Task: estimate the DFT-PBEsol result for rhombohedral FeCo3 (#166).
Answer: min. optical phonon freq. at Γ (imag. as negative) 101.3 cm⁻¹